SrPt3ZnB (P6/mmm) by r2SCAN -> plasma frequency 4.73 eV, rms Fermi velocity 7.16 ×10⁵ m/s, resistivity times mean free path 17.2 ×10⁻¹⁶ Ω m², lowest plasma frequency 3.95 eV, highest plasma frequency 6.00 eV, resistivity times mean free path along best axis 11.8 ×10⁻¹⁶ Ω m²
Au3Ca2Sb (Pmm2) by r2SCAN -> plasma frequency 4.98 eV, rms Fermi velocity 8.02 ×10⁵ m/s, resistivity times mean free path 17.4 ×10⁻¹⁶ Ω m², lowest plasma frequency 4.52 eV, highest plasma frequency 5.76 eV, resistivity times mean free path along best axis 14.4 ×10⁻¹⁶ Ω m²
Al4Pd5Zr (P4/mmm) by r2SCAN -> plasma frequency 6.37 eV, rms Fermi velocity 7.29 ×10⁵ m/s, resistivity times mean free path 9.45 ×10⁻¹⁶ Ω m², lowest plasma frequency 4.56 eV, highest plasma frequency 7.10 eV, resistivity times mean free path along best axis 7.57 ×10⁻¹⁶ Ω m²
Ag2Al10La (Fmmm) by r2SCAN -> plasma frequency 6.15 eV, rms Fermi velocity 8.50 ×10⁵ m/s, resistivity times mean free path 11.7 ×10⁻¹⁶ Ω m², lowest plasma frequency 4.70 eV, highest plasma frequency 7.43 eV, resistivity times mean free path along best axis 8.43 ×10⁻¹⁶ Ω m²
skutterudite As12Fe4La by r2SCAN -> plasma frequency 1.14 eV, rms Fermi velocity 1.45 ×10⁵ m/s, resistivity times mean free path 67.9 ×10⁻¹⁶ Ω m², spin polarisation of current -53 %
Ba3MgGa3 (P63/mmc) by r2SCAN -> plasma frequency 1.62 eV, rms Fermi velocity 2.77 ×10⁵ m/s, resistivity times mean free path 57.0 ×10⁻¹⁶ Ω m², lowest plasma frequency 1.46 eV, highest plasma frequency 1.90 eV, resistivity times mean free path along best axis 41.1 ×10⁻¹⁶ Ω m²
Be12Nb (I4/mmm) by r2SCAN -> plasma frequency 4.69 eV, rms Fermi velocity 6.33 ×10⁵ m/s, resistivity times mean free path 16.3 ×10⁻¹⁶ Ω m², lowest plasma frequency 4.20 eV, highest plasma frequency 5.55 eV, resistivity times mean free path along best axis 11.4 ×10⁻¹⁶ Ω m²
NiSiTi4 (P4/mcc) by r2SCAN -> plasma frequency 1.98 eV, rms Fermi velocity 1.69 ×10⁵ m/s, resistivity times mean free path 23.2 ×10⁻¹⁶ Ω m², lowest plasma frequency 1.88 eV, highest plasma frequency 2.16 eV, resistivity times mean free path along best axis 19.4 ×10⁻¹⁶ Ω m²